Calculated properties

DFT-r2SCAN predicts that CdO4Rb2Zn2 (space group C2/m, no. 12) has a conduction-band density-of-states effective mass of 0.34 m0, an effective density of states at the conduction band edge at 300 K of 5e+18 per cm³, an energy separation to the next conduction band of 2.78 eV, a hole eff. mass of 2.1 m0, a mh* (DOS) of 6.2 m0 and an effective density of states in the valence band at 300 K of 3.9e+20 per cm³.
r²SCAN+U gives O6SbScV (space group C2/c, no. 15) (T = 300 K) a lattice thermal conductivity (κl) along [100] of 7.2 W/(m K), a phonon thermal conductivity along b of 6.1 W/(m K) and a lattice thermal conductivity κl in the c direction of 5.4 W/(m K).
DFT-PBEsol gives Y2AuZn (space group P4/mmm) a lowest ω_opt(Γ) (< 0 if imaginary) of 76.78 cm^-1.
r²SCAN+SOC gives Ag4ZrSe4 (space group I-42m) an intrinsic electron or hole concentration at 900 K of 2.5e+16 per cm³.
MACE-MPA-0 (machine-learned potential) gives PtTe (space group R3m, no. 160) a lowest ω_opt(Γ) (< 0 if imaginary) of 59.78 cm^-1.
DFT-r2SCAN predicts that BMn2Re (space group Cmcm, no. 63) has a shear modulus of 136 GPa and a modulus of elasticity of 332 GPa.
r²SCAN+rVV10 with HSE06 band edges predicts that a substitutional Ti impurity at the vanadium site (Ti_V) in O5V2 (space group C2/m, no. 12) has a ZPL position for electron capture by a center of charge 0 of 1.93 eV.
DFT-r2SCAN gives Ag2FO (space group Cmcm, no. 63) a net magnetization of 0.0 μB/atom.